Computed values

Ca2PdZn4Ge3 (P-4m2) by r2SCAN meta-GGA → imaginary part of the interband dielectric function at 3 eV 20, imaginary part of the interband dielectric function at 5 eV 7.9
CaPt2Sn (P63/mmc) by r2SCAN meta-GGA → imaginary part of the interband dielectric function at 0.5 eV 73, imaginary part of the interband dielectric function at 0.75 eV 39, imaginary part of the interband dielectric function at 1 eV 18, imaginary part of the interband dielectric function at 1.25 eV 13, imaginary part of the interband dielectric function at 1.5 eV 11, imaginary part of the interband dielectric function at 2 eV 11